First-principles data

With r2SCAN+rVV10, we obtain for CrTiS4 [C2/m] a ΔEf of -1.13 eV atom⁻¹. With BEEF-vdW, we obtain for tetragonal Ta5Si3 a ΔEf of -0.61 eV atom⁻¹. Experiment gives it a formation enthalpy of -76 kcal/mol (298 K). Calculations on SbO2F [P21/c, #14] with r2SCAN+rVV10 yield a ΔEf of -1.79 eV atom⁻¹. Calculations on Ba4Ca8H21F3 [P-62m] with r2SCAN meta-GGA yield a ΔEf of -1.05 eV atom⁻¹. With WC, we obtain for InAl2GaSb3As [Pm, #6] (remark: doubtful: it includes the strain energy of another functional's geometry) a ΔEf of -0.13 eV atom⁻¹. With r2SCAN meta-GGA, we obtain for Pd3Pt12Ga [P4/mmm, #123] a ΔEf of -0.13 eV atom⁻¹. With DFT (PBEsol), we obtain for PbTi2SnO6 [Amm2, #38] a ΔEf of -2.41 eV atom⁻¹. Calculations on Al2TaNbO8 [Immm, #71] with DFT-LDA yield a ΔEf of -3.19 eV atom⁻¹.